Ta4PtC2 (#63) by r²SCAN -> conventional cell volume 392.6 Å³, number of atoms in the cell 28
calcite CaCO3 (R-3c) by r²SCAN -> unit-cell volume (hexagonal axes, Z = 6) 367.8 Å³
GeSi2S6 (#15) by r²SCAN -> conventional cell volume 825.1 Å³, number of formula units Z 4
HfInS2 (R-3m) by r²SCAN+rVV10 -> volume of the conventional unit cell (hexagonal axes) 287.5 Å³, number of formula units Z 3